MoZn2Ga (P4/mmm)
functional: BLYP
unit cell volume (4 atoms): 61.18 Å³
volume per atom: 15.30 Å³